{"compound": "Cu2ZnSiS4 (CZSiS)", "space_group": "Pc", "system": "N_S defect, 2a site (0.16, 0.17, 0.5), most favorable growth conditions for the defect", "method": "r2SCAN with HSE06 band edges", "remark": "further charges may be stable", "midgap formation energy [eV]": 1.68}
{"compound": "Ti6CN2", "space_group": "P42/mnm", "method": "r2SCAN", "⟨ε2^inter⟩ (800–2500 nm)": 23}